Simulation summary

DFT-r2SCAN run on BaPb2Si3O9 (space group #15), (11-1)-oriented surface finished: specific surface energy = 0.5 J/m^2
DFT-r2SCAN run on TiW2C3 (space group #164) finished: net magnetization = 0.0 μB/atom
DFT-HSE06 run on Sr2ZnO3 (space group #62), substitutional vanadium impurity at the zinc site finished: (+3/+2) charge transition level above the VBM = 1.36 eV, (+3/+2) charge transition level below the CBM = 2.94 eV, (+2/+1) charge transition level above the VBM = 2.32 eV, (+2/+1) charge transition level below the CBM = 1.97 eV, (+1/0) charge transition level above the VBM = 3.96 eV, (+1/0) charge transition level below the CBM = 0.34 eV
DFT-r2SCAN run on RuRh4Pt4 (space group #139) finished: Ru-projected spin moment magnitude from a calculation with spin-orbit coupling = 0.93 Bohr magnetons, Rh-projected spin moment magnitude from a calculation with spin-orbit coupling = 0.32 Bohr magnetons, Pt-projected spin moment magnitude from a calculation with spin-orbit coupling = 0.13 Bohr magnetons, spin contribution to the total magnetic moment with SOC = 2.69 μB per formula unit